Ca₂Nb₂O₇ [P1̄, #2] by r2SCAN => energy separation ΔE to the next valence band 0.16 eV
hexagonal BaI₂ by r2SCAN+rVV10 and r2SCAN => k²_max (thickness-shear mode) 17.3 %, largest thin-film piezoelectric coefficient e31,f 0.66 C/m2, largest energy harvesting figure of merit e31,f²/ε 4.6 GPa